Fe1 Ge1 Mg1 O4 [Imma, #74] / r2SCAN+U / largest phonon frequency in the Brillouin zone: 782 cm^-1 / ωLO,max at Γ: 771 cm^-1 / mean vibrational frequency: 389 cm^-1 / θD (from mean phonon frequency): 745 K / maximum phonon gap width Δω_max: 116 cm^-1 / ZPE: 72.3 meV atom⁻¹
Hf5 S8 [C2/m, #12], (001) face, top layer 2 S, then 2 Hf / r2SCAN / E_vac − EF: 5.09 eV
ordered Bi2Te0.5S2.5 [C2/m, #12] / r2SCAN+rVV10 / effective mass of holes in the a direction: 0.18 m_0 / m*h,b: 1.7 m_0 / mh* (⊥ ab plane): 3.0 m_0
Fe4 Ta1 Zr5 [P4/mmm, #123] / r2SCAN / DOS at EF with SOC: 0.67 per eV per atom / cohesive energy with SOC: 5.37 eV per atom
O3 Sc1 Y1 [Pnma, #62], -1% [001] uniaxial strain / HSE12s / strong-absorption edge at α = 10 × 10⁴ cm⁻¹: 7.079 eV / reflectivity R(λ = 589 nm): 10.75 % / index of refraction n for 589 nm light: 1.976 / absorption index k at 589 nm: 0.000 / index of refraction n for 193 nm light: 2.438 / absorption index k at 193 nm: 0.000
SrBi2O4 [C2/c], (22-1) surface / r2SCAN+rVV10 / E_surf: 0.55 J m⁻²
LaAu3(CN)6·3H2O [P63/mcm] / r2SCAN+rVV10 / conduction-band effective mass: 0.29 m_0
Nb8 Pt1 S20 [C2/m, #12], (201) face, top layer a half layer of S, then 2 S and S / r2SCAN+rVV10 / E_vac − EF: 5.58 eV
C12H12CdN4O5S [P-1] / r2SCAN+rVV10 / 2p orbital population per N atom (occupied states): 3.7 / barycentre of the filled part of the N 2p band referenced to the valence band edge Ev: -4.90 eV / 1s orbital population per H atom (occupied states): 0.6 / barycentre of the filled part of the H 1s band referenced to the valence band edge Ev: -6.71 eV / 3p orbital population per S atom (occupied states): 3.7 / barycentre of the filled part of the S 3p band referenced to the valence band edge Ev: -3.17 eV
Al3 Pd1 Sc2 [R-3m, #166] / r2SCAN / density of states at the Fermi level: 0.63 per eV per atom
La2CoAu [Amm2] / r2SCAN / EFG tensor eigenvalue Vzz for Co: 7.23 ×10²¹ V/m² / EFG asymmetry parameter η at the Co site: 0.65 / Co quadrupolar coupling magnitude: 73.4 MHz / highest nuclear quadrupole resonance frequency of cobalt: 15.0 MHz
F2 Sr2 Te1 [I4/mmm, #139] / the RPA on formation and cohesion (on r2SCAN's orbitals) / RPA atomization energy per atom: 4.66 eV per atom / ACFDT-RPA formation energy: -3.31 eV per atom